DFT results

triclinic S5 Se3 Sn3 Zr1 in P1 / LDA / cell volume V (Z = 1): 272.4 Å³ / volume per atom: 22.70 Å³
orthorhombic Ge3 Pb2 Se1 Te4 in Imm2 / HSE06 / unit cell volume (20 atoms): 603.7 Å³ / volume per atom: 30.19 Å³
rhombohedral NaBiS2 (sodium bismuth sulfide) in R-3m / r²SCAN / unit-cell volume (hexagonal axes): 286.7 Å³ / number of atoms in the cell: 12
monoclinic LiSmO2 (lithium samarium oxide) in P2_1/c / r²SCAN / volume of the unit cell (Z = 4): 188.8 Å³
Nb3Ru2Mo3 in Immm / HSE06 / unit cell volume: 251.7 Å³ / number of atoms in the cell: 16
Ti3Nb in Cmcm / r²SCAN / unit cell volume: 282.9 Å³ / number of atoms in the cell: 16 / volume per atom: 17.68 Å³
NbMoN in P4/nmm / BLYP / cell volume (Z = 2): 78.51 Å³
tetragonal BaO2 / PBEsol / unit cell volume: 96.14 Å³ / number of formula units Z: 2
delafossite CuInO2 in R-3m / r²SCAN / cell volume V (hexagonal axes, 12 atoms): 164.1 Å³ / volume per atom: 13.67 Å³
monoclinic S1 Sb2 Se2 in C2/m / vdW-DF2 / conventional cell volume (Z = 2): 297.2 Å³
tetragonal Pt-Au-Cu compound Pt4AuCu in P4/mmm / PBEsol / volume of the conventional unit cell (6 atoms): 88.47 Å³
trigonal As2 Ca1 O6 in P-31m / r²SCAN+D3(BJ) / cell volume: 102.6 Å³ / number of formula units Z: 1
T2-MgAl2C2 / PBE / unit cell volume: 58.14 Å³ / number of atoms in the cell: 5 / volume per atom: 11.63 Å³
hexagonal Mg-Ag compound MgAg3 in P6_3/mmc / PET-OMat-S (machine-learned potential) / unit cell volume: 143.8 Å³ / number of formula units Z: 2 / volume per atom: 17.97 Å³
rhombohedral NaTaO3 (sodium tantalum oxide) in R3c / HSE06 / unit cell volume (hexagonal axes, 30 atoms): 355.7 Å³
Sr3Ni2Sn4 in C2/m / r²SCAN / cell volume: 476.5 Å³ / number of atoms in the cell: 18
cubic Cr-Sn compound Cr3Sn in Pm-3n / PET-OMat-S (machine-learned potential) / unit cell volume (8 atoms): 108.7 Å³ / volume per atom: 13.59 Å³
cubic Li-Y-Cu compound LiYCu4 in F-43m / PBEsol / cell volume V: 350.2 Å³ / number of atoms in the cell: 24 / volume per atom: 14.59 Å³
Eu2IrGa3 in P63/mmc / PBE+U / cell volume: 250.8 Å³ / number of atoms in the cell: 12 / volume per atom: 20.90 Å³
tetragonal Ti-Pd compound Ti3Pd5 in P4/mmm / PBEsol / unit-cell volume (8 atoms): 120.3 Å³
tetragonal As1 Cu1 Hf1 Si1 in P4/nmm / r²SCAN / unit-cell volume (Z = 2): 126.9 Å³
La2Ti3O9 in I4mm / r²SCAN+U / unit cell volume (28 atoms): 372.1 Å³ / volume per atom: 13.29 Å³
tetragonal Ca1 F1 Li1 Nb2 O6 in I-4m2 / r²SCAN / cell volume V (Z = 2): 289.5 Å³ / volume per atom: 13.16 Å³
K2Cr2HAsO10 in P3221 / r²SCAN / unit-cell volume: 727.7 Å³ / number of atoms in the cell: 48
monoclinic Se1 Sn1 Te1 Zn1 in Pm / rVV10 / unit cell volume (Z = 1): 123.0 Å³
TiNbO4 in Cm / r²SCAN / volume of the unit cell: 304.5 Å³ / number of atoms in the cell: 24
SrCa2Tl in I-4 / PBE / volume of the conventional unit cell: 1239 Å³ / number of formula units Z: 8
monoclinic Br1 P6 Tl1 in Pc / LDA / volume of the unit cell: 365.0 Å³ / number of formula units Z: 2
monoclinic As1 Sb2 Se2 in C2/m / r²SCAN+D3(BJ) / unit-cell volume: 528.5 Å³ / number of formula units Z: 4 / volume per atom: 26.42 Å³
PbTa(BF4)F6 in P1 / r²SCAN+rVV10 / unit cell volume: 179.4 Å³ / number of atoms in the cell: 13 / volume per atom: 13.80 Å³
monoclinic KBaVS4 (potassium barium vanadium sulfide) in P2_1/m / PBE / cell volume (Z = 2): 415.8 Å³ / volume per atom: 29.70 Å³
tetragonal Nb4N5 (niobium nitride) in I4/m / PBE / conventional cell volume: 203.9 Å³ / number of atoms in the cell: 18